When orthorhombic MgZnSnO₄ in Imma is calculated with derived from HSE06, and from the Bethe-Salpeter equation (on r²SCAN's bands, from G0W0's gap), with any spin-orbit correction, the photon energy of the first bright exciton, with its try's spin-orbit shift is 4.45 eV.